DFT results

Crystal, Symmetry, Method, Shortest Ta–X distance (X in the first shell) [Å], Distance from Ta to its farthest first-shell neighbor [Å]
TaNbAsP, Cm, r²SCAN, 2.548, 2.623